Simulation summary

We ran r2SCAN on MoReN (molybdenum rhenium nitride) (P6₃mc) and found that its cell volume V (Z = 2) is 69.90 Å³ and its volume per atom is 11.65 Å³.

When Cd4ZnS3Se2 (Cm) is calculated with PET-OMat-S (machine-learned potential), the unit cell volume is 524.3 Å³ and the number of formula units Z is 2.

When intermetallic SrMgAgSn₂ (I-4m2) is calculated with SevenNet-l3i5 (machine-learned potential), the unit-cell volume is 272.4 Å³ and the number of formula units Z is 2.

When MoW₂Ge₃Si₃ (Cm) is calculated with PET-MAD-S 1.6 (machine-learned potential), the unit cell volume (18 atoms) is 254.9 Å³ and the volume per atom is 14.16 Å³.

When GaIn₇Sb₅As₃ (P3m1) is calculated with GAM, the volume of the unit cell (16 atoms) is 560.1 Å³.

When RbSc2HTe2 (P4/mmm) is calculated with r²SCAN+rVV10, the conventional cell volume (6 atoms) is 159.5 Å³.

We ran HSE06 on EuMgBi2 (I4/mmm) and found that its volume of the conventional unit cell (Z = 4) is 498.2 Å³ and its volume per atom is 31.14 Å³.

When CdAgKSeS (P-1) is calculated with PBEsol+D3(BJ) (remark: doubtful: it relaxed to a cell whose proportions differ from the given one's by over 8%), the volume of the conventional unit cell is 243.1 Å³ and the number of formula units Z is 2.

When AlBaSiH (P3m1) is calculated with revPBE+D3(BJ), the volume of the conventional unit cell (Z = 1) is 80.63 Å³ and the volume per atom is 20.16 Å³.

When Li4CuCl5 (C2/m) is calculated with r2SCAN, the unit cell volume is 333.4 Å³ and the number of formula units Z is 2.

When Mg₄NbBiN₆ (magnesium niobium bismuth nitride) (Cm) is calculated with PET-OMat-S+D3(BJ) (machine-learned potential), the unit cell volume (Z = 2) is 332.0 Å³.

We ran r2SCAN on NiCeGeN (P4/nmm) and found that its cell volume (Z = 2) is 122.8 Å³.